Computed values

r2SCAN+rVV10 run on rhombohedral MoS2(0001) covered by Si2N2O(100) finished: shortest distance across the interface = 2.74 angstrom
r2SCAN+U run on monoclinic MgFeCr4O8 [Cm, no. 8] finished: net magnetization = 0.1 μ_B/atom
HISS run on tetragonal Ag2CdGeSe4 [I-42m, no. 121], cell parameters taken from Ag2CdSnSe4 finished: calculated min. direct gap = 1.134 eV
r2SCAN+rVV10 run on hexagonal Pb2I3Br [P63mc, no. 186] finished: effective mass of conduction electrons within the a–b plane = 0.34 m_e, effective mass of electrons along the crystallographic c axis = 5.2 m_e
r2SCAN run on orthorhombic V2PdPt3 [Pmm2, no. 25] finished: 3d orbital population per V atom (occupied states) = 3.8, normalized first moment of the occupied V 3d projected density of states about EF = -1.96 eV, 4d orbital population per Pd atom (occupied states) = 9.2, normalized first moment of the occupied Pd 4d projected density of states about EF = -3.39 eV, 5d orbital population per Pt atom (occupied states) = 8.9, normalized first moment of the occupied Pt 5d projected density of states about EF = -3.77 eV
r2SCAN+rVV10 shifted to the HSE06 gap run on orthorhombic C6H6N4NiS2 [P212121, no. 19] finished: refractive index n along [100] at λ = 589 nm = 1.89, refractive index along the b axis at 589 nm = 1.88, refractive index nc at 589 nm = 1.75
PET-OMat-S (machine-learned potential) run on trigonal La2Ir [P-3m1, no. 164] finished: enthalpy of formation = -0.6 eV/atom
r2SCAN+rVV10 run on monoclinic CsRbSnTe2Se [C2/m, no. 12] finished: average volume per atom = 43 A^3/atom
r2SCAN run on tetragonal EuMo2Ge2N [P4/mmm, no. 123] finished: enthalpy of formation = -0.6 eV/atom
r2SCAN run on cubic La3Sc5O12 [Ia-3d, no. 230] finished: Pugh's ratio B/G = 2.15, longitudinal sound velocity vL = 6.70 km/s, shear sound velocity = 3.59 km/s, average sound velocity = 4.01 km/s, Debye temperature = 492 K, minimum phonon thermal conductivity = 1.3 W/mK
r2SCAN run on LaZn2As2 [P-3m1] finished: average La Bader charge = 1.53 e, average Zn Bader charge = 0.46 e, average As Bader charge = -1.22 e
HSE06 run on monoclinic Cs2Li3At5 [C2/m, no. 12], +2.4% (100) biaxial strain finished: minimum optical phonon frequency ω_min at the Γ point (imaginary modes negative) = -46.98 1/cm